| Crystal | Symmetry | Theory | Atomic volume [Å3/atom] |
|---|---|---|---|
| NiGe2 | Fm-3m | r2SCAN meta-GGA | 15 |